Simulation summary

Calculations on TiZnNi6 (Cmmm) with r2SCAN+rVV10 yield a cell volume V of 177.9 Å³ and a number of atoms in the cell of 16.